DFT results

formula	space group	system	method	remark	result	experiment
O4SiZn2 phase III	-	Zn_i	DFT-HSE06	further charges may be stable	(2+/+) charge transition level above the VBM 4.10 eV; (2+/+) charge transition level below the CBM 0.60 eV	-
GeMn7	Fm-3m, No. 225	-	PET-OMat-S (machine-learned potential)	-	shear modulus (VRH average) 36.67 GPa; modulus of elasticity (Hill average) 91.90 GPa; elastic stiffness c11 67.58 GPa; elastic stiffness c12 59.26 GPa; elastic stiffness c44 103.1 GPa; polycrystalline Poisson's ratio ν (Hill average) 0.253	-
Cd3LiPt4	I4/mmm, No. 139	in the unit cell of Cd3Pt4In	DFT-HSE06	-	calculated electronic band gap 0.0 eV	-
Co2FePt	P4/mmm, No. 123	-	DFT (LDA)	-	V/N 11 A^3/atom	-
In0.3125Al0.5625Ga0.125Sb/In0.4375Al0.5625As0.25Sb0.75 heterojunction (substrate: Al0.8125Ga0.1875Sb(001))	-	-	HSE06 + SOC	-	conduction band offset Ec(In0.4375Al0.5625As0.25Sb0.75) − Ec(In0.3125Al0.5625Ga0.125Sb) -0.273 eV; valence band offset Ev(In0.3125Al0.5625Ga0.125Sb) − Ev(In0.4375Al0.5625As0.25Sb0.75) 0.153 eV; calculated band gap Eg of In0.3125Al0.5625Ga0.125Sb 1.186 eV; calculated band gap Eg of In0.4375Al0.5625As0.25Sb0.75 1.066 eV	-
orthorhombic Sb2Se3	-	C_Sb, Wyckoff site 4c, atomic coordinates 0.36, 0.25, 0.96	r²SCAN+rVV10 with HSE06 band edges	-	(+/0) charge transition level above the VBM 0.94 eV; (+/0) charge transition level below the CBM 0.47 eV; (0/−) charge transition level above the VBM 1.25 eV; (0/−) charge transition level below the CBM 0.16 eV	-
alarsite (AlAsO4)	-	-	DFT-r2SCAN	-	Froehlich coupling parameter of the electron polaron 1.83; polaron binding energy for electrons 146 meV; polaron mass for electrons 0.71 m0; mean energy of the longitudinal polar phonons 78 meV	-
Mo3Si4U2	P21/c, No. 14	-	DFT-r2SCAN	-	ρλ figure of merit along the worst transport axis 32.8 ×10⁻¹⁶ Ω m²; current spin polarisation P -15 %	-
Mg2CdSe3	Cc	N on Se's site, site 4a at 0.37 0.26 0.63, in the growth that favours it most	r²SCAN+rVV10 with HSE06 band edges	-	ΔHf (EF = E_VBM + Eg/2) 2.30 eV	-
LiNi2P2	I4/mmm, No. 139	-	DFT-r2SCAN	-	root-mean-square displacement of lithium along the c axis at 298 K 0.158 Å; r.m.s. amplitude of thermal vibration of Li transverse to the c-axis at T = 298 K 0.151 Å; root-mean-square displacement of nickel along the c axis at 298 K 0.080 Å; r.m.s. amplitude of thermal vibration of Ni transverse to the c-axis at T = 298 K 0.080 Å; root-mean-square displacement of phosphorus along the c axis at 298 K 0.070 Å; r.m.s. amplitude of thermal vibration of P transverse to the c-axis at T = 298 K 0.078 Å	-
Hf2Pd3Pt	P4mm	-	DFT-r2SCAN	-	abs. cross section per particle volume (small sphere in water, 400–700 nm) 12 μm²/μm³; abs. cross section per particle volume (small sphere in water, 700–1350 nm) 8.2 μm²/μm³	-
As2Zn3	P42/nmc, No. 137	NSP calculation	r²SCAN+rVV10	-	E_f -0.2 eV/atom	As2Zn3 (P42/nmc): formation enthalpy = -136 kJ/mol